Computed values

DFT (PBEsol) predicts that tetragonal V₁₀MnCuSi₄ (I4̄2m, No. 121) has a unit cell volume of 392.7 Å³ and a number of atoms in the cell of 32. RPBE predicts that InGaAlP3 (P3m1) has a unit cell volume (Z = 1) of 140.4 Å³ and a volume per atom of 23.40 Å³. HSE06+D3 gives orthorhombic SiS₂ (Ibam, No. 72) a unit cell volume of 313.2 Å³ and a number of formula units Z of 4. r2SCAN meta-GGA predicts that tetragonal CoCu₈ (I4/mmm, No. 139) has a unit cell volume (18 atoms) of 206.6 Å³. MACE-MPA-0 (machine-learned potential) gives tetragonal Ga₂AsN (P4̄m2, No. 115) a unit cell volume of 68.24 Å³ and a number of atoms in the cell of 4. r2SCAN meta-GGA gives hexagonal Cr₄GaC₂As (P6₃/mmc, No. 194) a unit cell volume (16 atoms) of 192.0 Å³ and a volume per atom of 12.00 Å³. DFT (PBEsol) predicts that tetragonal Ti₄Nb₃ (I4/mmm, No. 139) has a unit cell volume (14 atoms) of 237.0 Å³. HSE06+D3 gives tetragonal CoGa₃ (P4₂/mnm, No. 136) a unit cell volume (Z = 4) of 233.4 Å³.